Calculated properties

LaGd7Ga8O24 (No. 8)
functional: r²SCAN
remark: the magnetic order is undecided
magnetic moment: 7.00 μB per formula unit

Li2Si2O5·10H2O (No. 5)
functional: r2SCAN+rVV10
magnetic moment: 0.00 μB per formula unit

half-Heusler MgPtSb (F-43m)
functional: r²SCAN
magnetic moment: 0.00 μB per formula unit

NaMoV5O15 (No. 8)
functional: PBE+U
remark: another spin order may be lower
magnetic moment: 2.00 μB per formula unit

Ag4Cu8WP3S16 (Cm)
functional: r²SCAN
remark: the magnetic order is undecided
magnetic moment: 1.00 μB per formula unit

Re5Os3Pd4 (No. 160)
functional: r²SCAN
magnetic moment: 0.00 μB per formula unit

Co2Si (Pnma)
functional: MS2
remark: in its own antiferromagnetic order
magnetic moment: 0.00 μB per formula unit

SrVS3 (Cmc21)
functional: GGA-PBEsol
magnetic moment: 0.52 μB per formula unit